Within r2SCAN+rVV10, Na2Tl3GaBr6 (C2/m) is found to have an average Bader volume of Na of 9.8 Å3, an average Bader volume of Tl of 32.1 Å3, an average Bader volume of Ga of 23.9 Å3 and an average Bader volume of Br of 39.2 Å3.

C4H12CuN10O8 (P2_1/c) was studied in r2SCAN+rVV10, where its average Bader volume of Cu equals 10.4 Å3, its average Bader volume of C equals 6.2 Å3, its average Bader volume of O equals 14.5 Å3, its average Bader volume of N equals 11.8 Å3 and its average Bader volume of H equals 3.0 Å3.

Within r2SCAN meta-GGA, Mg2Pd2Au (Cmc21) is found to have an average Bader volume of Mg of 5.6 Å3, an average Bader volume of Pd of 22.5 Å3 and an average Bader volume of Au of 25.1 Å3.

Within r2SCAN+rVV10, C18H15NO2 (P-1) is found to have an average Bader volume of C of 10.2 Å3, an average Bader volume of H of 6.2 Å3, an average Bader volume of O of 17.0 Å3 and an average Bader volume of N of 11.2 Å3.